Computed values

| compound | space group | method | result |
|---|---|---|---|
| CaAg2Al2 | P4/nmm | DFT (r2SCAN) | ε″ (interband, 3 eV) 5.1; ε″ (interband, 5 eV) 4.6 |
| monoclinic Cs1 F6 K2 Rb3 | C2/m | DFT (r2SCAN) | average Bader volume of Cs 34.3 Å³; average Bader volume of Rb 26.2 Å³; average Bader volume of K 20.4 Å³; average Bader volume of F 18.4 Å³ |